{"formula": "BaAlV2O8", "sg": "P-3m1", "xc": "r²SCAN", "electric field gradient (EFG) Vzz at barium nuclei [×10²¹ V/m²]": -14.2, "Ba-site field-gradient asymmetry parameter": 0.00, "Ba quadrupolar coupling magnitude [MHz]": 80.9, "highest NQR transition frequency for Ba [MHz]": 40.4, "electric field gradient (EFG) Vzz at aluminum nuclei [×10²¹ V/m²]": -0.29, "Al-site field-gradient asymmetry parameter": 0.00}